formula	space group	case	method	defect formation enthalpy at mid-gap EF under the growth conditions most favourable to the defect [eV]	interstitial formation energy at mid-gap (elemental reference) [eV]
rhombohedral BiY₃O₆	R-3, No. 148	magnesium at an interstitial site (Mgᵢ)	the study of a defect (r2SCAN, against HSE06's band edges)	3.76	0.02